{"formula": "AlMg3Rh4", "sg": "No. 166", "xc": "r2SCAN meta-GGA", "energy above hull [meV/atom]": 0.0, "cohesive energy [eV/atom]": 4.49, "states at Fermi level [per eV per atom]": 0.39, "unenhanced Sommerfeld coefficient [mJ/(mol K²)]": 7.36, "density [g/cm³]": 7.44}
{"formula": "AsBi3", "sg": "No. 160", "xc": "r2SCAN+rVV10", "energy above hull [meV/atom]": 38, "cohesive energy [eV/atom]": 2.66, "states at Fermi level [per eV per atom]": 0.09, "unenhanced Sommerfeld coefficient [mJ/(mol K²)]": 0.88, "density [g/cm³]": 9.21, "formation energy with spin-orbit coupling [eV/atom]": 0.038}
{"formula": "PtTaZn", "sg": "No. 189", "xc": "r2SCAN meta-GGA", "energy above hull [meV/atom]": 14, "cohesive energy [eV/atom]": 5.55, "states at Fermi level [per eV per atom]": 0.45, "unenhanced Sommerfeld coefficient [mJ/(mol K²)]": 3.15, "density [g/cm³]": 15.86, "formation energy with spin-orbit coupling [eV/atom]": -0.516}
{"formula": "Au5Ba", "sg": "No. 191", "xc": "r2SCAN meta-GGA", "energy above hull [meV/atom]": 0.0, "cohesive energy [eV/atom]": 3.68, "states at Fermi level [per eV per atom]": 0.48, "unenhanced Sommerfeld coefficient [mJ/(mol K²)]": 6.84, "density [g/cm³]": 13.96, "formation energy with spin-orbit coupling [eV/atom]": -0.492}
{"formula": "AuY5Zn4", "sg": "No. 123", "xc": "r2SCAN meta-GGA", "energy above hull [meV/atom]": 6, "cohesive energy [eV/atom]": 3.49, "states at Fermi level [per eV per atom]": 0.83, "unenhanced Sommerfeld coefficient [mJ/(mol K²)]": 19.6, "density [g/cm³]": 6.60, "formation energy with spin-orbit coupling [eV/atom]": -0.503}
{"formula": "CsF6K2Zn", "sg": "No. 14", "xc": "r2SCAN meta-GGA", "energy above hull [meV/atom]": 48, "cohesive energy [eV/atom]": 3.50, "states at Fermi level [per eV per atom]": 0.70, "unenhanced Sommerfeld coefficient [mJ/(mol K²)]": 16.4, "density [g/cm³]": 3.58}
{"formula": "AlGe2Sc", "sg": "No. 123", "xc": "r2SCAN meta-GGA", "energy above hull [meV/atom]": 136, "cohesive energy [eV/atom]": 4.19, "states at Fermi level [per eV per atom]": 0.45, "unenhanced Sommerfeld coefficient [mJ/(mol K²)]": 4.28, "density [g/cm³]": 5.14}
{"formula": "Y2CrPt4Ge3", "sg": "P-4m2", "xc": "r2SCAN meta-GGA", "energy above hull [meV/atom]": 57, "cohesive energy [eV/atom]": 5.49, "states at Fermi level [per eV per atom]": 0.61, "unenhanced Sommerfeld coefficient [mJ/(mol K²)]": 14.3, "density [g/cm³]": 11.12, "formation energy with spin-orbit coupling [eV/atom]": -0.869}